When Ti5P3 (titanium phosphide) (P63/mcm) is calculated with r2SCAN, the avg. on-site spring constant k of Ti is 172 N/m and the avg. on-site spring constant k of P is 188 N/m.